Calculated properties

LuTiO3Cl [C2/m, No. 12], at T = 300 K by r²SCAN => median group velocity of heat-carrying phonons along the direction of lowest thermal conductivity 1.7 km s⁻¹, median lifetime of heat-carrying phonons along the direction of lowest thermal conductivity 14 ps
PdGeS3 [C2/m, No. 12], at T = 300 K by r2SCAN+rVV10 => third- to second-order force ratio F3/F2 in percent at classical thermal displacements 16, four-phonon percentage of the total scattering rate of heat-carrying phonons 12, off-diagonal contribution to lattice thermal conductivity in percent 1